Y₂SiS (R3̄m) by HSE06 -> unit cell volume (hexagonal axes, 12 atoms) 279.1 Å³, volume per atom 23.25 Å³
Fe₄MnSi₃ (Im3̄m) by PBE -> unit cell volume (Z = 2) 170.6 Å³
Al3Nb3N8 (Pm) by PBEsol -> volume of the unit cell (Z = 1) 185.1 Å³, volume per atom 13.22 Å³
Nb₂O₅ (C2/m) by HSE06 -> conventional cell volume (Z = 2) 248.8 Å³
Li₃Co₂P₃O₁₁ (C2) by r²SCAN+U -> volume of the unit cell (38 atoms) 399.8 Å³
AgCa₂ (Pnma) by r²SCAN -> cell volume V 365.6 Å³, number of atoms in the cell 12
MnCo2PdN (P4mm) by r²SCAN -> unit-cell volume (5 atoms) 57.55 Å³
InRh₃Mg₂ (Cmmm) by PET-OMat-S (machine-learned potential) -> unit cell volume 189.8 Å³, number of formula units Z 2
ScMnO₃ (Pnma) by r²SCAN+U -> conventional cell volume 205.8 Å³, number of formula units Z 4
TaTeS (P2₁/m) by r²SCAN+rVV10 -> conventional cell volume (6 atoms) 140.0 Å³
Al₂ZnP₂S (Cmc2₁) by HSEsol -> cell volume 478.3 Å³, number of formula units Z 4
KIF (I4/mmm) by LDA -> unit cell volume 302.3 Å³, number of formula units Z 4
CaAs2O6 (P63/mcm) by r²SCAN -> volume of the unit cell (Z = 2) 208.1 Å³
Sn₂GaNb₅ (I4/mcm) by r²SCAN -> cell volume (32 atoms) 587.5 Å³, volume per atom 18.36 Å³
MnK₃Rb₃O₄ (P6₃mc) by PBE+U -> conventional cell volume (Z = 2) 473.0 Å³, volume per atom 21.50 Å³
Ni₂O₅P (I4₁/amd) by r²SCAN -> unit cell volume 329.3 Å³, number of formula units Z 4
Cu₁₂Al₃Ti (Fmm2) by EAM (force field) (remark: doubtful: it relaxed to a cell whose proportions differ from the given one's by over 8%) -> unit cell volume 853.8 Å³, number of formula units Z 4, volume per atom 13.34 Å³
L12 Ir₃Ti by PBEsol -> cell volume 56.32 Å³, number of atoms in the cell 4
ScLaO₃ (P3m1) by PBE -> volume of the conventional unit cell (Z = 1) 71.05 Å³, volume per atom 14.21 Å³
AlGaN₂ (P3m1) by PBEsol -> unit cell volume 43.70 Å³, number of formula units Z 1
Zn₃Mg₃Se₄Te₂ (P3m1) by PBEsol -> unit cell volume (Z = 1) 314.5 Å³
Sc₃As₂ (R3̄m) by HISS -> unit cell volume (hexagonal axes, 30 atoms) 670.3 Å³
chernovite (YAsO₄) by r²SCAN -> unit cell volume (Z = 4) 314.4 Å³
PtAg₃ (Pm3̄m) by PBE -> unit cell volume (Z = 1) 68.35 Å³